Within phonons alone in r2SCAN, at 300 K, La₂Pd₃Si (Pmm2) is found to have a mean free path of electrons at 300 K in r2SCAN, with any correction for spin-orbit coupling of 3.6 nm and a phonon-limited resistivity at 300 K of 67.77 μΩ cm.